DFT results

CaYAuSn (F$\bar{4}$3m, No. 216) was studied in r2SCAN meta-GGA, where its orbital-resolved DOS at E$_F$ for Ca 3d (eV⁻¹ per Ca atom) equals 0.26, its orbital-resolved DOS at E$_F$ for Y 4d (eV⁻¹ per Y atom) equals 0.51, its orbital-resolved DOS at E$_F$ for Au 5d (eV⁻¹ per Au atom) equals 0.028, its orbital-resolved DOS at E$_F$ for Sn 5s (eV⁻¹ per Sn atom) equals 0.016 and its orbital-resolved DOS at E$_F$ for Sn 5p (eV⁻¹ per Sn atom) equals 0.17.